Computed values

CaAlSiO₄F (C2/c), conduction electrons | r2SCAN + spin-orbit coupling | thermoelectric power at 600 K and a carrier density of 1e+18 cm⁻³ -494 μV K⁻¹ | thermoelectric power at 600 K and a carrier density of 1e+19 cm⁻³ -299 μV K⁻¹ | thermoelectric power at 600 K and a carrier density of 1e+20 cm⁻³ -125 μV K⁻¹
Ba2CuScO4 (P4/mmm), electrons | r2SCAN + spin-orbit coupling | thermoelectric power at 600 K and a carrier density of 1e+18 cm⁻³ -711 μV K⁻¹ | thermoelectric power at 600 K and a carrier density of 1e+19 cm⁻³ -513 μV K⁻¹ | thermoelectric power at 600 K and a carrier density of 1e+20 cm⁻³ -317 μV K⁻¹ | thermoelectric power at 600 K and a carrier density of 1e+21 cm⁻³ -137 μV K⁻¹
BaAl₂As₂ (P2₁/c), conduction electrons | r2SCAN + spin-orbit coupling | thermoelectric power at 600 K and a carrier density of 1e+18 cm⁻³ -626 μV K⁻¹ | thermoelectric power at 600 K and a carrier density of 1e+19 cm⁻³ -429 μV K⁻¹ | thermoelectric power at 600 K and a carrier density of 1e+20 cm⁻³ -240 μV K⁻¹ | thermoelectric power at 600 K and a carrier density of 1e+21 cm⁻³ -90 μV K⁻¹
RbCu₃S₂ (C2/m), conduction electrons | HSE06 + spin-orbit coupling | thermoelectric power at 600 K and a carrier density of 1e+18 cm⁻³ -428 μV K⁻¹ | thermoelectric power at 600 K and a carrier density of 1e+19 cm⁻³ -236 μV K⁻¹ | thermoelectric power at 600 K and a carrier density of 1e+20 cm⁻³ -86 μV K⁻¹